Li3CrO4 (Pc) by r2SCAN+U shifted to the HSE06 gap → refractive index n along [100] at λ = 589 nm 1.94, refractive index at 589 nm for light polarized along b 1.95, n(589 nm, E ⊥ ab) 1.96
Rb2AgCl7 (C2/m, no. 12) by r2SCAN+rVV10 shifted to the HSE06 gap → long-wavelength refractive index 2.11, electronic dielectric constant 4.47, refractive index n (λ = 589 nm) 2.45, long-wavelength refractive-index anisotropy 0.174, double refraction for 589 nm light 0.770, direct optical absorption onset E_onset at 1 μm⁻¹ 1.74 eV
Ba4AgAu2Bi (R3m, no. 160), R3m-ordered, unlike-pair fraction 75% by r2SCAN meta-GGA → formation energy from the elements -0.7 eV atom⁻¹
chalcopyrite AgInS2 (I-42d), Mo substituting for Ag, 1 in 8 by HISS (remark: doubtful: the moment doesn't fit the electron count, so bands are partly filled on this k-mesh) → calculated widest gap in the density of states around EF 0.600 eV, calculated HOMO-LUMO energy gap ΔEHL 0.000 eV, net spin magnetisation per cell 1.25 μ_B, largest atomic spin magnetic moment 0.659 μ_B [lab value: undoped AgInS2 (chalcopyrite, I-42d): band gap = 1.9 eV (direct, at unspecified low temperature, electroreflectance)]